First-principles data

| compound | symmetry | method | E_form [eV atom⁻¹] |
|---|---|---|---|
| tetragonal EuIrGe₃ | #107 | r2SCAN0 | -0.6 |
| monoclinic Y₂O₂(O₂) | #12 | HSE06 | -3.1 |
| trigonal dipotassium hexafluororhenate (K₂ReF₆) | #164 | r2SCAN | -2.8 |
| Mg3ZnBi | P21/m | r2SCAN | -0.1 |
| monoclinic Rb₂Zn₂OSeS | #8 | HSE06 | -1.2 |
| triclinic LiPu₄F₁₀ | #2 | r2SCAN+U | -3.7 |
| Tl3(SeO4)2 | R-3m | r2SCAN+rVV10 | -0.9 |
| orthorhombic CaCdZnSe₃ | #44 | PBEsol | -0.9 |